{"compound": "TiNb4In", "space_group": "Cmmm", "method": "DFT-r2SCAN", "magnitude of the In quadrupole coupling constant [MHz]": 129, "highest pure quadrupole resonance frequency of indium [MHz]": 21.4}
{"compound": "Sc2Hf2Ag", "space_group": "I4/mmm", "method": "DFT-r2SCAN", "magnitude of the Hf quadrupole coupling constant [MHz]": 141, "highest pure quadrupole resonance frequency of hafnium [MHz]": 30.1, "Ag-site Vzz [×10²¹ V/m²]": -1.99, "ηQ(Ag)": 0.00}
{"compound": "Sr2ScAg3Sb4", "space_group": "P-4m2", "method": "r²SCAN+rVV10", "magnitude of the Sc quadrupole coupling constant [MHz]": 1.82, "highest pure quadrupole resonance frequency of scandium [MHz]": 0.390}
{"compound": "Ni5InAs", "space_group": "P4/mmm", "method": "DFT-r2SCAN", "magnitude of the As quadrupole coupling constant [MHz]": 28.2, "highest pure quadrupole resonance frequency of arsenic [MHz]": 14.1}